First-principles data

formula & space group & case & functional & remark & result \\
\hline
W3NbSe7Te & P3m1 & +3% uniaxial strain along [1-100] & rVV10 & - & density of states within about 0.4 eV of the Fermi level 0.266 states/eV per atom; energy relative to the unstrained cell 7.043 meV/atom; uniaxial stress, positive in tension 3.582 GPa \\
C10H16N6S & P-1 & - & r²SCAN+SOC & - & valence spin splitting 0.00 meV; valence spin splitting coefficient α 0.00 eV Å; conduction spin splitting 0.00 meV; conduction spin splitting coefficient α 0.00 eV Å \\
Rb2MoOCl5 & I4mm & - & r²SCAN+U+rVV10 & - & energy above hull 0.0 meV/atom; density 3.25 g/cm³ \\
GaZnHfSc & P4mm & - & r²SCAN & - & states at the Fermi level 0.25 per eV per atom \\
ordered CdTe0.5Se0.5 & I-42d & substitutional F impurity at the Se site & r²SCAN+rVV10 with HSE06 band edges & - & transition level above valence band (+1/-1) 1.28 eV; transition level below conduction band (+1/-1) 0.19 eV \\
Ga2AgNb & P4/mmm & - & r²SCAN & - & formation energy -0.2 eV/atom \\
V2Mg2O7 & C2/c & - & r²SCAN & - & electrons per atom (filled shells, V 3d) 2.9; band centre from the valence band top (filled shells, V 3d) -3.03 eV; electrons per atom (filled shells, O 2p) 5.0; band centre from the valence band top (filled shells, O 2p) -1.95 eV \\
Ti4SiN3 & P63/mmc & - & r²SCAN & - & electrons per atom (filled shells, Ti 3d) 2.6; band centre from the Fermi level (filled shells, Ti 3d) -3.62 eV; electrons per atom (filled shells, Si 3p) 2.9; band centre from the Fermi level (filled shells, Si 3p) -3.93 eV; electrons per atom (filled shells, N 2p) 4.2; band centre from the Fermi level (filled shells, N 2p) -5.74 eV \\
CsSbCl4 & C2/m & - & HSE & - & calculated least direct gap 4.64 eV; calculated band gap with spin-orbit coupling 4.24 eV; calculated least direct gap with spin-orbit coupling 4.49 eV \\
PtTi3(111) surface & Pm-3n & - & r²SCAN & - & work function 3.6 eV \\
Hf8Rh2AgAu & I4/mmm & -2% biaxial strain in the (110) plane & GGA-PBEsol & - & lowest optical phonon at the zone centre (negative if imaginary) 60.17 cm⁻¹ \\
Y3Au2Ge4 & C2/m & - & r²SCAN & - & elastic constant (C46) -10.5 GPa \\
RuZnBa2O6 & Fm-3m & - & r²SCAN & - & net magnetic moment 0.2 μB/atom \\
substitutional Ga on the Si site at the TiSi(001)/Si(111) interface & - & 1.95×10¹⁴ per cm² & HSE & the contact is strongly strained; an idealized interface; the same calculation in r2SCAN failed its lab check & segregation energy (from the interior of Si) -1.04 eV; segregation energy (from the interior of TiSi) -0.54 eV; partition energy (inside TiSi less inside Si) -0.50 eV \\
TiAgPS5 & P-1 & - & r²SCAN+rVV10 & - & elastic constant (C45) 0.8 GPa; elastic constant (C46) 2.1 GPa; elastic constant (C56) 1.5 GPa \\
ordered Ba0.5Sr0.25Ca0.25Se0.75S0.25 & C2/m & C2/m order with 50% unlike pairs & GGA-PBEsol & - & calculated band gap 1.8 eV \\
ZnPdY & P-62m & - & r²SCAN & - & reflectance (450 nm) 46 %; reflectance (550 nm) 48 %; reflectance (633 nm) 59 %; reflectance (650 nm) 60 % \\
Ta7AlN8(331) surface & Fm-3m & terminated by a half layer of Ta over 2 N & r²SCAN & - & work function 4.2 eV \\
BiRuO3 & Pm-3m & - & BEEF-vdW & - & net magnetic moment 0.2 μB/atom \\
Sr6CdZr(BO3)6 & R-3 & - & r²SCAN+U, scaled to measurement & - & energy of Mn²⁺'s emission from r2SCAN+U 2.11 eV \\
Ga4Ir3RhCa2 & P-4m2 & - & r²SCAN & - & states at Fermi level with spin-orbit coupling 0.34 per eV per atom \\
ordered AgAlSe1.5S0.5 & C2 & missing S atom & r²SCAN with HSE06 band edges & - & unpaired electrons (charge +2) 0.00; unpaired electrons (charge 0) 0.00; unpaired electrons (charge -1) 1 \\
Ga3Rh2Ru & P-3m1 & - & r²SCAN & - & colour CIELAB (L*) 74; colour CIELAB (a*) 0.00; colour CIELAB (b*) 0.00; colour CIELAB (C*) 0.00 \\
FeN2H6PO4 & Pnma & - & r²SCAN+U shifted to the HSE06 gap & - & onset of direct absorption at 1 per μm 4.10 eV; calculated onset above band gap 0.02 eV; onset of direct absorption at 10 per μm 4.16 eV; direct absorption at 589 nm 0.00 per μm; efficiency of an ideal solar cell 0.5 μm thick by direct absorption 0.0 % \\